In2 Te5 (space group I4/m) / r²SCAN+rVV10 / unit cell volume: 484.4 Å³ / number of atoms in the cell: 14
Cd1 Pb1 Ti2 (space group Pmmm) / PET-OMAD-S (machine-learned potential) / unit cell volume: 75.81 Å³ / number of formula units Z: 1 / volume per atom: 18.95 Å³